Computed values

- Y2LaInO in P4/mmm, #123: mBEEF unit cell volume 116.5 Å³, number of formula units Z 1
- Y2Pt8B in Amm2, #38: r²SCAN unit cell volume 377.1 Å³, number of atoms in the cell 22
- BaAg2GeSe4 in I-42m, #121: r²SCAN unit cell volume 430.2 Å³, number of formula units Z 2
- thortveitite-type Ca2As2O7 in C2/m: MACE-MPA-0+D3(BJ) (machine-learned potential) unit cell volume (Z = 2) 322.0 Å³, volume per atom 14.63 Å³
- strontium titanium trioxide in P4mm, #99: r2SCAN+rVV10 unit cell volume (5 atoms) 59.56 Å³
- Cs2NiPdF6 in Fm-3m, #225: GGA-PBE unit cell volume (Z = 4) 648.8 Å³
- K2Mn2Nb4O13 in C2/m, #12: PBE+U unit cell volume (42 atoms) 632.9 Å³
- HgCdTe2 in R3m, #160: Stillinger-Weber (force field) unit cell volume (hexagonal axes) 406.1 Å³, number of formula units Z 3, volume per atom 33.84 Å³
- Ge4S2SeTe in Pm, #6: LDA unit cell volume 170.5 Å³, number of formula units Z 1, volume per atom 21.31 Å³
- C30H30N4O8 in P-1, #2: r2SCAN+rVV10 unit cell volume 630.7 Å³, number of formula units Z 1
- WMo6 in C2/m, #12: GGA-PBE unit cell volume (14 atoms) 222.1 Å³
- Ba2MgZnGe2 in P-4m2: r²SCAN unit cell volume 164.8 Å³, number of formula units Z 1, volume per atom 27.47 Å³
- Y3Zn2Si in P4/mmm, #123: r2SCAN+SOC unit cell volume (6 atoms) 133.7 Å³
- YLuO3 in P3m1, #156: r²SCAN unit cell volume (Z = 1) 65.48 Å³
- CdZnGe2As4 in I-4: vdW-DF-cx unit cell volume 380.8 Å³, number of formula units Z 2
- FeB-type hafnium monosilicide: LDA unit cell volume (Z = 4) 130.9 Å³, volume per atom 16.36 Å³
- B2 MgLa in Pm-3m, #221: TPSS unit cell volume (Z = 1) 61.16 Å³, volume per atom 30.58 Å³
- Nb2ZrTaW4Si4 in Amm2, #38: r2SCAN+SOC unit cell volume 372.4 Å³, number of formula units Z 2, volume per atom 15.52 Å³
- Pt2ZnCu5 in I4/mmm, #139: SOGGA unit cell volume 198.3 Å³, number of formula units Z 2, volume per atom 12.39 Å³
- Cu2B2O5 in P-1, #2: r²SCAN unit cell volume (18 atoms) 183.4 Å³
- ordered Sn0.5Ge0.5 in P3m1, #156: r²SCAN unit cell volume 94.99 Å³, number of atoms in the cell 4
- LiMnHP2O7 in P-1: r2SCAN+U unit cell volume 256.6 Å³, number of atoms in the cell 24, volume per atom 10.69 Å³
- Hf2NbN3 in I4/mmm: r²SCAN unit cell volume 135.4 Å³, number of atoms in the cell 12
- GaAl3Sb2As2 in R3m, #160: rSCAN unit cell volume (hexagonal axes) 626.9 Å³, number of formula units Z 3